Crystal; Symmetry; System; Functional; Hole deformation potential Ξ_h [eV]
Na2MgSi; P63/mmc; temperature: 600, bands: hse06, carriers: holes, doping: 19; strained cells' levels (r²SCAN, without spin-orbit coupling); 1.9
Ba3P14; P21/c; -; strained cells' levels (r²SCAN, without spin-orbit coupling); 0.4
LiNbTcBi; F-43m; temperature: 300, bands: hse06, carriers: holes, doping: 19; strained cells' levels (r²SCAN, without spin-orbit coupling); 0.9
MgSn4Te5; C2/m; temperature: 600, bands: hse06, carriers: holes, doping: 19; strained cells' levels (r²SCAN, without spin-orbit coupling); 3.7
AgCuAl2S4; I-4; temperature: 600, bands: hse06, carriers: holes, doping: 19; strained cells' levels (r²SCAN, without spin-orbit coupling); 0.3
ordered ZnSiAs0.5P1.5; C2; -; strained cells' levels (r²SCAN, without spin-orbit coupling); 1.3